Computed values

NiOsSb$_4$ (space group P2$_1$, no. 4) by r²SCAN => unit-cell volume (12 atoms) 260.2 Å³, volume per atom 21.68 Å³
CuAl2-type Cr$_2$B by rMS-RPBEl => conventional cell volume (12 atoms) 110.9 Å³
SiC (space group Cm, no. 8) by GGA-PBE => unit cell volume 216.3 Å³, number of formula units Z 10
cristobalite-type GaPO$_4$ (space group C222$_1$, no. 20) by r2SCAN+rVV10 => cell volume V 317.6 Å³, number of formula units Z 4